Simulation summary

Q: What does GGA-PBE give for Ba2BiTaO6 in R-3?
A: The cell volume V (hexagonal axes, Z = 3) is 483.8 Å³.

Task: estimate the r²SCAN result for MgGa5 in P-62m.
Answer: cell volume V 109.2 Å³ and number of formula units Z 1